Computed values

With r²SCAN, we obtain for MgRhIr2 (Imm2) a calculated band gap of 0.00 eV.

With r²SCAN, we obtain for LiNi2O4 spinel a lowest plasma frequency of any direction of 1.97 eV, a highest plasma frequency of any direction of 1.97 eV, a root-mean-square Fermi velocity of 1.68 10⁵ m/s, a resistivity times mean free path of 23.8 10⁻¹⁶ Ω m², a resistivity times mean free path, along the best axis of 23.8 10⁻¹⁶ Ω m² and a resistivity times mean free path, along the worst axis of 23.8 10⁻¹⁶ Ω m².

Calculations on beta1-Cu3Al (Fm-3m) (+1.6% isotropic strain within the (001) plane) with PET-OMat-S (machine-learned potential) yield a volume of 12.4 Å³ per atom.

Calculations on AcB6 (P6/mmm) with r²SCAN yield a ratio of the second-greatest to the greatest of the three principal plasma energies of 0.56.

Calculations on LiMn6Ga2Ge4 (P6/mmm) (double counting: fixed, kelvin: 600) with PBEsol+DMFT at 600 K with a fixed double counting yield a magnetic ions' share of the states at the poorer edge of the gap by DMFT, taken as 0 if there is no gap or a wide band sets it of 0.0 %.

Calculations on LiZnI6Br (P1) with r²SCAN, of the electrons alone, at long wavelengths yield a birefringence of 0.949.

Calculations on NpNi2BN (Cmcm) with r²SCAN yield a volume of 11.3 Å³ per atom.

Calculations on Ca2PoBr2 (R-3m) with rev-vdW-DF2 yield a volume of 33.3 Å³ per atom.

With r²SCAN+SOC, we obtain for TiP (P63/mmc) a density of states within about 0.2 eV of the Fermi level of 0.382 states/eV per atom.

Calculations on CsPdPSe4 (I4/mcm) with r²SCAN, of the electrons alone, at long wavelengths yield a birefringence of 0.748 and a refractive index of 2.135.

Calculations on Hf3Re (Immm) with PBEsol yield a magnetic moment of 0.00 μB per atom.

With HSE06, we obtain for Cs2KFeF6 (Fm-3m) a calculated least direct gap of 6.39 eV and a density of 4.15 g/cm³.